Computed values

Calculations on Ga2RhTa [P4/mmm, no. 123] with DFT-r2SCAN (remark: metallic, and in good metals electrons carry most of the heat) yield a Pugh's ratio B/G of 2.51, a speed of sound (longitudinal) of 4.97 km s⁻¹, a transverse acoustic velocity of 2.53 km s⁻¹, an average acoustic velocity of 2.84 km s⁻¹, a Debye temperature θD of 344 K and a minimum lattice thermal conductivity of 0.92 W/mK.